{"formula": "Ti3Si4", "sg": "Cmcm", "xc": "r2SCAN", "cell volume (Z = 4) [Å³]": 409.6}
{"formula": "CuNb2Sb3", "sg": "P-4m2", "xc": "SOGGA", "cell volume [Å³]": 114.4, "number of formula units Z": 1, "volume per atom [Å³]": 19.07}
{"formula": "BaTbAgTe3", "sg": "Cmcm", "xc": "r2SCAN", "cell volume [Å³]": 788.6, "number of formula units Z": 4, "volume per atom [Å³]": 32.86}
{"formula": "HfTiC", "sg": "P4/nmm", "xc": "PET-MAD-S 1.6 (machine-learned potential)", "cell volume [Å³]": 77.76, "number of atoms in the cell": 6, "volume per atom [Å³]": 12.96}
{"formula": "BaZnOS", "sg": "Pca21", "xc": "r2SCAN", "cell volume (Z = 4) [Å³]": 337.8}
{"formula": "BaSrNb2O6", "sg": "Fm-3m", "xc": "MACE-MPA-0 (machine-learned potential)", "cell volume [Å³]": 557.4, "number of atoms in the cell": 40}
{"formula": "B2PAs", "sg": "Pmc2_1", "xc": "PET-OMat-S (machine-learned potential)", "cell volume (Z = 2) [Å³]": 102.7}
{"formula": "Sr2LaAsO6", "sg": "Fm-3m", "xc": "r2SCANh", "cell volume [Å³]": 564.4, "number of atoms in the cell": 40}
{"formula": "Y2GaAlO6", "sg": "P-6m2", "xc": "PBEsol", "cell volume [Å³]": 119.8, "number of formula units Z": 1}
{"formula": "PtNb2S6", "sg": "C2/m", "xc": "r2SCAN+D3(BJ)", "cell volume (18 atoms) [Å³]": 345.7}
{"formula": "Fe3CoPdNi", "sg": "Amm2", "xc": "PBE", "cell volume (12 atoms) [Å³]": 146.5, "volume per atom [Å³]": 12.21}
{"formula": "BeHg3Te3S", "sg": "R3m", "xc": "PET-OMat-S (machine-learned potential)", "cell volume (hexagonal axes, Z = 3) [Å³]": 727.9}
{"formula": "HfAu2", "sg": "I4/mmm", "xc": "PBE", "cell volume (Z = 2) [Å³]": 111.8}
{"formula": "CuNiPdO4", "sg": "Imma", "xc": "r2SCAN", "cell volume (28 atoms) [Å³]": 292.9}
{"formula": "monoclinic GeAs", "xc": "r2SCAN+D4", "cell volume [Å³]": 571.7, "number of atoms in the cell": 24}
{"formula": "SrCaBr2", "sg": "R-3m", "xc": "vdW-DF2", "cell volume (hexagonal axes) [Å³]": 513.5, "number of formula units Z": 3, "volume per atom [Å³]": 42.79}
{"formula": "CsCdSbCl6", "sg": "P312", "xc": "r2SCAN", "cell volume [Å³]": 321.8, "number of formula units Z": 1, "volume per atom [Å³]": 35.75}
{"formula": "HfOsTe", "sg": "F-43m", "xc": "r2SCAN+rVV10", "cell volume (12 atoms) [Å³]": 247.6}
{"formula": "Sm2TlTe", "sg": "Cmcm", "xc": "r2SCAN+rVV10", "cell volume [Å³]": 477.0, "number of atoms in the cell": 16}
{"formula": "Li3Ga2", "sg": "R-3m", "xc": "PET-OMat-S (machine-learned potential)", "cell volume (hexagonal axes, Z = 3) [Å³]": 226.9}
{"formula": "ZrNb4N5", "sg": "Immm", "xc": "PET-MAD-S 1.6 (machine-learned potential)", "cell volume (20 atoms) [Å³]": 222.2, "volume per atom [Å³]": 11.11}
{"formula": "ZrSn2SiO8", "sg": "Cm", "xc": "rigid-ion Morse (force field)", "cell volume (Z = 2) [Å³]": 661.5}
{"formula": "RbKF2", "sg": "Fm-3m", "xc": "AFQMC", "cell volume (16 atoms) [Å³]": 282.7}
{"formula": "Ge2N2O", "sg": "Cmc21", "xc": "MACE-MPA-0 (machine-learned potential)", "cell volume [Å³]": 283.1, "number of atoms in the cell": 20, "volume per atom [Å³]": 14.16}